DFT-r2SCAN run on Ag2WSe4 (space group I-42m, tetragonal) finished: largest principal effective mass of holes = 20.05 m0, VB1–VB2 splitting at the VBM = 0.25 eV, minimum energy separation to the next conduction band for states near the CBM = 0.05 eV, closest approach in energy of the top valence band to the next lower band around the VBM = 0.18 eV, mean intralayer effective mass of holes with the r²SCAN functional = 0.78 m0
DFT-r2SCAN run on PbLuCuSe3 (space group Cmcm, orthorhombic) finished: largest principal effective mass of holes = 2.006 m0, VB1–VB2 splitting at the VBM = 0.17 eV
r2SCAN+rVV10 run on CaSnN2 (space group R-3m, rhombohedral) finished: largest principal effective mass of holes = 0.90 m0, VB1–VB2 splitting at the VBM = 0.48 eV, minimum energy separation to the next conduction band for states near the CBM = 2.20 eV, closest approach in energy of the top valence band to the next lower band around the VBM = 0.00 eV
r2SCAN+rVV10 run on orthorhombic perovskite CaHfS3 finished: largest principal effective mass of holes = 2.06 m0, VB1–VB2 splitting at the VBM = 0.20 eV, minimum energy separation to the next conduction band for states near the CBM = 0.14 eV, closest approach in energy of the top valence band to the next lower band around the VBM = 0.02 eV, energy separation between the CBM and the opposite-spin conduction band edge = 0.00 eV, abs(E_v↑ − E_v↓) = 0.00 eV
r2SCAN+rVV10 run on InSb2S4Cl (space group C2/m, monoclinic) finished: largest principal effective mass of holes = 4.58 m0, VB1–VB2 splitting at the VBM = 0.28 eV, minimum energy separation to the next conduction band for states near the CBM = 0.03 eV, closest approach in energy of the top valence band to the next lower band around the VBM = 0.07 eV, average in-plane hole effective mass = 0.97 m0
r2SCAN+rVV10 run on ZnIn2Se4 (space group R3m, rhombohedral) (remark: or more) finished: largest principal effective mass of holes = 50 m0
r2SCAN+rVV10 run on Na2PbF6 (space group R-3) finished: largest principal effective mass of holes = 21.95 m0, VB1–VB2 splitting at the VBM = 0.04 eV, minimum energy separation to the next conduction band for states near the CBM = 5.00 eV, closest approach in energy of the top valence band to the next lower band around the VBM = 0.00 eV
DFT-r2SCAN run on SbOI (space group P4/nmm, tetragonal) finished: largest principal effective mass of holes = 5.17 m0, VB1–VB2 splitting at the VBM = 0.35 eV, minimum energy separation to the next conduction band for states near the CBM = 0.56 eV, closest approach in energy of the top valence band to the next lower band around the VBM = 0.11 eV, energy separation between the CBM and the opposite-spin conduction band edge = 0.00 eV, abs(E_v↑ − E_v↓) = 0.00 eV
DFT-PBE run on In2TeSe2 (space group Cm, monoclinic) finished: largest principal effective mass of holes = 48.64 m0, density of states effective mass of holes m_dh = 8.30 m0, VB1–VB2 splitting at the VBM = 0.01 eV, closest approach in energy of the top valence band to the next lower band around the VBM = 0.00 eV, average in-plane hole effective mass = 1.04 m0
DFT-r2SCAN run on Ba2HfSnO6 (space group Fm-3m) finished: largest principal effective mass of holes = 2.02 m0, VB1–VB2 splitting at the VBM = 0.00 eV, minimum energy separation to the next conduction band for states near the CBM = 0.53 eV, closest approach in energy of the top valence band to the next lower band around the VBM = 0.00 eV
DFT-r2SCAN run on B2SeS (space group R-3m, rhombohedral) finished: largest principal effective mass of holes = 2.07 m0, density of states effective mass of holes m_dh = 1.15 m0, VB1–VB2 splitting at the VBM = 0.82 eV, closest approach in energy of the top valence band to the next lower band around the VBM = 0.71 eV, limited electron density-of-states effective mass = 2.68 m0
r2SCAN+rVV10 run on CuBr-IV (space group P4/nmm) finished: largest principal effective mass of holes = 2.07 m0, VB1–VB2 splitting at the VBM = 0.00 eV, minimum energy separation to the next conduction band for states near the CBM = 2.87 eV, closest approach in energy of the top valence band to the next lower band around the VBM = 0.00 eV, average in-plane hole effective mass = 1.33 m0; vs measured: CuBr (F-43m): hole mass 1.4 m_e (weighted average)
DFT-r2SCAN run on Sr3ZnSb2O9 (space group P-3m1, trigonal) finished: largest principal effective mass of holes = 4.76 m0, VB1–VB2 splitting at the VBM = 0.00 eV, minimum energy separation to the next conduction band for states near the CBM = 4.35 eV, closest approach in energy of the top valence band to the next lower band around the VBM = 0.00 eV
a calculation of effective masses (r2SCAN on HSE06's structure, without spin-orbit coupling) run on LiHgSeBr (space group Pmm2, orthorhombic) (remark: or more) finished: largest principal effective mass of holes = 50 m0
r2SCAN+rVV10 run on SrHfN2 (space group P63/mmc, hexagonal) finished: largest principal effective mass of holes = 2.40 m0, VB1–VB2 splitting at the VBM = 0.08 eV, minimum energy separation to the next conduction band for states near the CBM = 1.57 eV, closest approach in energy of the top valence band to the next lower band around the VBM = 0.00 eV, limited electron density-of-states effective mass = 0.78 m0
DFT-r2SCAN run on RbAuO2 (space group Cmcm, orthorhombic) finished: largest principal effective mass of holes = 21.97 m0, density of states effective mass of holes m_dh = 7.75 m0, VB1–VB2 splitting at the VBM = 0.18 eV, closest approach in energy of the top valence band to the next lower band around the VBM = 0.01 eV, mean effective mass ratio max(m_e*, m_h*)/min(m_e*, m_h*) = 1.87, averaged effective mass of the heavier carrier type (electron or hole) = 2.51 m0
DFT-r2SCAN run on PbSn2GeS4 (space group R3m, rhombohedral) finished: largest principal effective mass of holes = 0.25 m0, VB1–VB2 splitting at the VBM = 2.07 eV, minimum energy separation to the next conduction band for states near the CBM = 1.05 eV, closest approach in energy of the top valence band to the next lower band around the VBM = 1.76 eV, heaviest directional mass among electrons and holes = 0.30 m0
DFT-r2SCAN run on Tl2CaO2 (space group P-3m1, trigonal) finished: largest principal effective mass of holes = 3.06 m0, density of states effective mass of holes m_dh = 8.28 m0, VB1–VB2 splitting at the VBM = 0.94 eV, closest approach in energy of the top valence band to the next lower band around the VBM = 0.34 eV
r2SCAN+rVV10 run on LiBaSb (space group P63/mmc, hexagonal) finished: largest principal effective mass of holes = 0.49 m0, VB1–VB2 splitting at the VBM = 0.02 eV, minimum energy separation to the next conduction band for states near the CBM = 0.37 eV, closest approach in energy of the top valence band to the next lower band around the VBM = 0.00 eV, averaged effective mass of the heavier carrier type (electron or hole) = 0.43 m0, contrast between the preferred directions of electrons and holes = 3.9
DFT-r2SCAN run on In3BS3 (space group P21/m, monoclinic) finished: largest principal effective mass of holes = 2.03 m0, VB1–VB2 splitting at the VBM = 0.33 eV, minimum energy separation to the next conduction band for states near the CBM = 0.54 eV, closest approach in energy of the top valence band to the next lower band around the VBM = 0.02 eV, averaged effective mass of the heavier carrier type (electron or hole) = 1.01 m0
DFT-r2SCAN run on Sc2In4O9 (space group P-3c1, trigonal) finished: largest principal effective mass of holes = 2.28 m0, VB1–VB2 splitting at the VBM = 0.22 eV, minimum energy separation to the next conduction band for states near the CBM = 0.82 eV, closest approach in energy of the top valence band to the next lower band around the VBM = 0.00 eV, energy separation between the CBM and the opposite-spin conduction band edge = 0.00 eV, abs(E_v↑ − E_v↓) = 0.00 eV
r2SCAN+rVV10 run on InSeBr (space group R3m, rhombohedral) finished: largest principal effective mass of holes = 36.84 m0, VB1–VB2 splitting at the VBM = 0.00 eV, minimum energy separation to the next conduction band for states near the CBM = 2.89 eV, closest approach in energy of the top valence band to the next lower band around the VBM = 0.00 eV, mean conduction-band effective mass parallel to the layers = 0.41 m0
DFT-r2SCAN run on Zn2GaSbO6 (space group R3, rhombohedral) finished: largest principal effective mass of holes = 5.44 m0, VB1–VB2 splitting at the VBM = 0.01 eV, minimum energy separation to the next conduction band for states near the CBM = 4.31 eV, closest approach in energy of the top valence band to the next lower band around the VBM = 0.00 eV, energy separation between the CBM and the opposite-spin conduction band edge = 0.00 eV, abs(E_v↑ − E_v↓) = 0.00 eV
DFT-r2SCAN run on Sr3SiO (space group Imma, orthorhombic) finished: largest principal effective mass of holes = 0.30 m0, VB1–VB2 splitting at the VBM = 0.05 eV, minimum energy separation to the next conduction band for states near the CBM = 0.00 eV, closest approach in energy of the top valence band to the next lower band around the VBM = 0.00 eV, averaged effective mass of the heavier carrier type (electron or hole) = 0.22 m0